Calculated properties

| Compound | Symmetry | Method | Remark | Result |
|---|---|---|---|---|
| W5VN6 | P3m1 | MACE-MPA-0 (machine-learned potential) | - | unit-cell volume (Z = 1) 138.6 Å³ |
| ZnTa2O6 (zinc tantalate) | R3 | PBEsol | - | volume of the unit cell (hexagonal axes, 27 atoms) 326.2 Å³ |
| LaSeO3Cl | P21/m | r2SCAN+D3(BJ)-ATM | - | cell volume V (12 atoms) 279.8 Å³ |
| Ba2IrZnO6 | Fm-3m | PBEsol | not the ground state | cell volume 520.0 Å³; number of atoms in the cell 40 |
| Ag2NiCr2Se6 | C2/m | r2SCAN | - | unit cell volume (22 atoms) 451.2 Å³; volume per atom 20.51 Å³ |
| Ti3Pt4Si4 | Immm | PET-OMat-S (machine-learned potential) | - | cell volume V (22 atoms) 338.6 Å³ |
| NH4HPO3F | P-1 | r2SCAN+rVV10 | - | cell volume V 378.8 Å³; number of atoms in the cell 44 |
| SrAg2SiS3Se | P1 | PBEsol | - | unit-cell volume (Z = 1) 175.0 Å³ |
| ScVO4 | P3112 | r2SCAN | - | unit cell volume 262.1 Å³; number of atoms in the cell 18 |
| Sc3Hf | P21/m | PBEsol | - | cell volume 183.3 Å³; number of atoms in the cell 8; volume per atom 22.91 Å³ |
| full-Heusler Co2HfSi | - | r2SCAN | - | unit cell volume (Z = 4) 207.4 Å³ |
| Ba3Al2Sn2 | Immm | r2SCAN | - | cell volume 505.4 Å³; number of atoms in the cell 14 |
| C17H17NO5 | P-1 | r2SCAN+rVV10 | - | unit cell volume 729.6 Å³; number of atoms in the cell 80; volume per atom 9.120 Å³ |
| Sr2ZnPBi | P21/m | MACE-MPA-0 (machine-learned potential) | - | cell volume 316.8 Å³; number of formula units Z 2 |
| chalcopyrite copper indium disulfide | I-42d | PBE | - | cell volume 352.6 Å³; number of formula units Z 4 |
| Nb3TiCN2 | Imm2 | r2SCAN+SOC | - | cell volume (Z = 2) 166.6 Å³; volume per atom 11.90 Å³ |
| LaSiBO5 | P31 | r2SCAN | - | volume of the unit cell (Z = 3) 277.0 Å³ |
| V2MoAl | P42/mmc | HSE06 | - | unit-cell volume 112.2 Å³; number of atoms in the cell 8 |
| CsRbGeCl6 | F-43m | r2SCAN+rVV10 | - | unit cell volume 998.6 Å³; number of atoms in the cell 36 |
| Ta2C | I4/mcm | MACE-MPA-0 (machine-learned potential) | - | volume of the conventional unit cell (Z = 4) 156.2 Å³; volume per atom 13.02 Å³ |
| Ag3U4O13 | Amm2 | r2SCAN+U | - | unit cell volume 1370 Å³; number of atoms in the cell 80 |
| B7AsP6 | C2 | r2SCAN | - | cell volume 334.3 Å³; number of formula units Z 2; volume per atom 11.94 Å³ |
| TiSnS2Se2 | P3m1 | PBE+D3(BJ) | - | volume of the unit cell 130.8 Å³; number of atoms in the cell 6; volume per atom 21.80 Å³ |
| FeB-type YPt | - | PBEsol | - | unit-cell volume (Z = 4) 171.0 Å³ |